{"formula": "tetragonal BaMo2O4", "sg": "I4_1/amd", "xc": "PBEsol+DMFT", "largest paramagnetic-state d-shell local moment at long times [Bohr magnetons]": 2.695, "maximum instantaneous local moment of a d shell [Bohr magnetons]": 2.883}